With r2SCAN, we obtain for a (001)-oriented double perovskite Sr$_{2}$SmSbO$_{6}$ surface (O-terminated, with 2 Sr beneath, from the bulk band edges) (remark: 4f levels left out) an E$_{vac}$ − E$_{CBM}$ of -0.1 eV.
Calculations on K$_{2}$TmSbTe$_{4}$ in P2/m with HSE06 (remark: 4f levels left out) yield a calculated min. direct gap of 1.79 eV, a calculated electronic band gap E$_{g}$ with SOC included of 1.60 eV and a calculated E$_{g}$^dir (with SOC) of 1.61 eV.